Simulation summary

rhombohedral ordered Sc$_{0.2}$In$_{0.4}$Al$_{0.4}$N [R3m] by DFT (r2SCAN) -> unit cell volume (hexagonal axes) 796.8 Å³, number of atoms in the cell 60
ReO3-type tungsten trioxide by DFT (LDA) -> conventional cell volume 53.34 Å³, number of atoms in the cell 4, volume per atom 13.34 Å³
WNbC2 [Pmm2] by hybrid DFT (HSE06) -> volume of the conventional unit cell 43.24 Å³, number of formula units Z 1
tetragonal TiPd$_6$Sb (titanium palladium antimonide) [P4/mmm] by DFT (r2SCAN) -> unit cell volume (8 atoms) 123.9 Å³
trigonal PtZn$_2$ intermetallic [P$\bar{3}$m1] by DFT (PBEsol) -> unit-cell volume (3 atoms) 43.14 Å³, volume per atom 14.38 Å³
ScCo4Zn [F-43m] by DFT (r2SCAN) -> unit cell volume 309.1 Å³, number of atoms in the cell 24, volume per atom 12.88 Å³
orthorhombic MoMnO$_4$ (molybdenum manganese oxide) [Cmmm] by DFT (PBE) -> conventional cell volume 128.9 Å³, number of atoms in the cell 12
tetragonal Ba$_2$VS$_2$Se$_2$ [I4/mmm] by DFT (r2SCAN) -> cell volume 365.9 Å³, number of atoms in the cell 14, volume per atom 26.14 Å³
monoclinic CoNi$_3$Al$_2$ intermetallic [P2/m] by DFT (r2SCAN) (remark: doubtful) -> unit-cell volume (Z = 1) 68.67 Å³
tetragonal Bi$_2$OS$_2$ [P4/nmm] by PET-OMat-S+D3(BJ) (machine-learned potential) -> unit-cell volume (Z = 2) 216.1 Å³
monoclinic Cr(BF$_4$)F [C2/c] by r2SCAN+U -> volume of the unit cell (Z = 4) 383.9 Å³
tetragonal BaPdH$_2$ (barium palladium hydride) [P4/mmm] by DFT (r2SCAN) -> unit-cell volume 61.68 Å³, number of atoms in the cell 4, volume per atom 15.42 Å³